At the r²SCAN level, the (10-11) surface of AgInMo2O8 in P-3m1 (ending in half a plane of Ag over O) shows an energy of occupied surface states above the valence band maximum of 0.20 eV and a mean in-plane tensile surface stress of 0.4 N/m.

According to r²SCAN, a (210) slab of orthorhombic Ca₂BN₂H in No. 62 (N-terminated, with H beneath) has an energy of occupied surface states above the valence band maximum of 0.16 eV and a mean in-plane tensile surface stress of 0.2 N/m.

At the r2SCAN+rVV10 level, the (001) surface of Mg2CdZnSe4 in I-42m (ending in half a plane of Mg over 2 Se) shows an energy of occupied surface states above the valence band maximum of 0.74 eV and a mean in-plane tensile surface stress of -0.9 N/m.

At the r²SCAN level, a (011) slab of orthorhombic Y₃TaO₇ in No. 20 (terminated by 2 O, with O beneath) shows an energy of occupied surface states above the valence band maximum of 0.15 eV and a mean in-plane tensile surface stress of 3.2 N/m.

At the r2SCAN+U level, a (001) slab of triclinic BaFe₂(P₂O₇)₂ in No. 2 (O-terminated, with PO beneath) shows an energy of occupied surface states above the valence band maximum of 1.02 eV, a surface LUMO depth below the bulk conduction band minimum of 0.15 eV and a mean in-plane tensile surface stress of 1.1 N/m.

According to r²SCAN, a (101) slab of tetragonal SrAgSeF in No. 129 (Sr-terminated, with AgF beneath) has an energy of occupied surface states above the valence band maximum of 0.39 eV and a mean in-plane tensile surface stress of -0.2 N/m.

According to r2SCAN+rVV10, a (1̄11) slab of triclinic Cu₂C₃N₃H₅I₂ in No. 2 (HI-terminated, with H beneath and, on the other side, H-terminated, with N beneath) has an energy of occupied surface states above the valence band maximum of 0.12 eV and an average isotropic surface stress (positive = tensile) of 0.0 N/m.

At the r²SCAN level, a (110) slab of orthorhombic K₃AuSn₄ in No. 59 (terminated by a half-occupied layer of K, with K and Sn beneath) shows an energy of occupied surface states above the valence band maximum of 0.14 eV and a mean in-plane tensile surface stress of 0.1 N/m.

According to r²SCAN, a (101̄0) slab of hexagonal LaF₃ (lanthanum(III) fluoride) in No. 194 (terminated by a half-occupied layer of F, with LaF₂ beneath) has an energy of occupied surface states above the valence band maximum of 0.12 eV, a surface LUMO depth below the bulk conduction band minimum of 0.39 eV and a mean in-plane tensile surface stress of 2.3 N/m.

At the r2SCAN+U level, a (101) slab of tetragonal Sr₂MnMoO₆ in No. 87 (terminated by a half-occupied layer of Mn, with O beneath) shows an energy of occupied surface states above the valence band maximum of 0.14 eV and a mean in-plane tensile surface stress of -1.2 N/m.

According to r²SCAN, the (100) surface of RbF·H2O in Pnma (ending in O over 2 H) has an energy of occupied surface states above the valence band maximum of 0.72 eV and a mean in-plane tensile surface stress of -0.1 N/m.